DFT results

hybrid DFT (HSE06) gives HfRhPdZn (space group No. 119) a density of electronic states g(E) within roughly 0.2 eV on either side of the Fermi level of 0.251 states/eV per atom and a Fermi velocity averaged over the Fermi surface of 8.082 10⁵ m/s.
DFT (r2SCAN) gives Cu5In (space group No. 12) an Im ε_inter at ħω = 0.5 eV of 32, an Im ε_inter at ħω = 0.75 eV of 8.5, an Im ε_inter at ħω = 1 eV of 3.6, an Im ε_inter at ħω = 1.25 eV of 2.0, an Im ε_inter at ħω = 1.5 eV of 1.4 and an Im ε_inter at ħω = 2 eV of 1.9.
DFT (r2SCAN) gives SrCa2TeO6 (space group No. 14) an out-of-plane hole effective mass (⊥ ab) of 2.5 m₀, a hole effective mass along the b axis of 5.9 m₀ and an effective hole mass parallel to a of 6.3 m₀.
r2SCAN+rVV10 predicts that LiBiSe2 (space group No. 166) has a shallow-donor binding energy in the hydrogenic effective-mass approximation of 0.7 meV, an effective Bohr radius of a hydrogenic donor of 131.2 angstrom and an ε_static (point-charge screening) of 82.6.
r2SCAN+U gives grattarolaite (Fe3O3(PO4)) (space group No. 160) an average QTAIM atomic volume of Fe of 8.6 Å3, an average QTAIM atomic volume of P of 2.7 Å3 and an average QTAIM atomic volume of O of 14.2 Å3.
r2SCAN+rVV10 predicts that PdSn4As2 (space group C2/m) has an As-site Vzz of 4.52 ×10²¹ V/m², an asymmetry parameter of the electric field gradient at As of 0.69, a magnitude of e²qQ/h at the As site of 34.0 MHz and a max. NQR freq. (As) of 18.3 MHz.
HSE06+SOC gives electrons in the conduction band of Cd4Al6O12S (space group No. 217) a thermopower S with 1e+18 carriers/cm³ at 300 K of -377 uV/K, a thermopower S with 1e+19 carriers/cm³ at 300 K of -188 uV/K and a thermopower S with 1e+20 carriers/cm³ at 300 K of -57 uV/K.
DFT (r2SCAN) gives Ta5Mn4Fe (space group No. 123) a shear modulus of 118 GPa, a Young's modulus of 305 GPa, a Poisson's ratio of 0.29, a mass density of 13.9 g/cm^3, a B of 246 GPa and a universal anisotropic index of 0.35.
r2SCAN with HSE06 band edges predicts that an ErGa3/Si(001) stack (remark: this method failed its lab check; 4f levels left out) has a Schottky barrier to the conduction band of 0.25 eV and a Schottky barrier to the valence band of 0.87 eV.
DFT (PBEsol) gives MgNiTh2N4 (space group No. 25) (applied [001]–[100] shear of +4.5%) a softest optical mode frequency at q = 0 (negative if unstable) of 67.39 cm-1.
DFT (r2SCAN) predicts that the 193Ir Mössbauer spectrum of Zr2TiNiIr2Al3 (space group Amm2) has an Ir isomer shift relative to Ir metal of 1.59 mm/s.
r2SCAN+U gives CuCo3(PO4)4 (space group No. 6) an E_hull of 96 meV/atom and a mass density of 3.79 g/cm^3.
DFT (r2SCAN) predicts that Na2BiCrSe4 (space group No. 10) has a size of the spin moment per chromium atom with spin-orbit interaction included of 3.03 μB.
HSE06+D3 predicts that LiCa3OsO6 (space group No. 167) has an E_f of -2.45 eV per atom.
DFT (r2SCAN) predicts that PtSi2 (space group No. 64) has a CIELAB lightness L* of 71, a CIELAB a* of 1, a b* value of -1 and a chroma in the CIE L*a*b* colour space of 2.
DFT (r2SCAN) gives ZrPd5Au6 (space group No. 65) a CIELAB lightness L* of 80, a CIELAB a* of 1, a b* value of 0.00 and a chroma in the CIE L*a*b* colour space of 1.
DFT (r2SCAN) predicts that a dilute In solute in Hf3Cu4Si2 (space group P-62m) (remark: it replaces Cu; with a chemical potential of -0.13 eV for the replaced atom) has a solution enthalpy referenced to the pure solute element of 0.51 eV.
DFT (r2SCAN) gives NbV4Ni4P4 (space group No. 87) (remark: metallic, and in good metals electrons carry most of the heat) a Pugh ratio (K/G) of 1.89, a compressional wave velocity of 7.19 km s⁻¹, a transverse sound velocity of 4.00 km s⁻¹, an average acoustic velocity of 4.46 km s⁻¹, a θ_Debye of 579 K and a minimum lattice thermal conductivity of 1.6 W/(m K).
r2SCAN+rVV10 predicts that Si22.1Al11B2.5O64.4 glass (remark: a learned potential made the glass; this method failed its lab check; its conductivities tend to be low) has an Allen-Feldman thermal conductivity at 100 K of 0.426 W/(m K), an Allen-Feldman thermal conductivity at 150 K of 0.597 W/(m K), an Allen-Feldman thermal conductivity at 200 K of 0.717 W/(m K), an Allen-Feldman thermal conductivity at 250 K of 0.806 W/(m K), an Allen-Feldman thermal conductivity at 400 K of 0.963 W/(m K) and an Allen-Feldman thermal conductivity at 500 K of 1.02 W/(m K).
DFT (r2SCAN) predicts that TaNb2B4 (space group No. 71) has a Ta-site Vzz of -11.8 ×10²¹ V/m², an asymmetry parameter of the electric field gradient at Ta of 0.86, a magnitude of e²qQ/h at the Ta site of 905 MHz, a max. NQR freq. (Ta) of 179 MHz, a Nb-site Vzz of -2.24 ×10²¹ V/m² and an asymmetry parameter of the electric field gradient at Nb of 0.31.
r2SCAN+rVV10 gives Hf–Al–Sc–O–N glass (27.2 at.% Hf, 6.2 at.% Al, 3.3 at.% Sc, 52.5 at.% O and 10.8 at.% N) (remark: a learned potential made the glass) a ρ of 8.561 g/cm^3, a Young's modulus of 163.787 GPa, a mean cationic coordination number ⟨CN⟩ of 6.014, a mean bond length ⟨d⟩ of 2.089 angstrom and a formation energy relative to the pure elements of -3.302 eV per atom.
DFT (r2SCAN) predicts that CrZrSe3 (space group R-3) has a Cr 3d partial density of states at the Fermi level per eV per Cr atom of 0.46, a Zr 4d partial density of states at the Fermi level per eV per Zr atom of 0.41 and a Se 4p partial density of states at the Fermi level per eV per Se atom of 0.10.
r2SCAN+rVV10 predicts that a random alloy of Mo0.744Sn0.256S2 (space group R3m) (remark: The semilocal gap was 0.12 eV narrower at other k-points than at the end members' valleys, so the gap is too wide by about that) has a mixing energy per atom (ΔE_mix) of 141.0 meV/atom, a symmetric Margules parameter W of 2.218 eV per shared site, a mass density of 4.74 g/cm^3 and a unit-cell volume increase over the Vegard value of 1.2 %.
DFT (r2SCAN) gives SrRhPdGa2 (space group No. 129) a R at λ = 450 nm of 54 %, a R at λ = 550 nm of 58 %, a R at λ = 633 nm of 63 % and a R at λ = 650 nm of 64 %.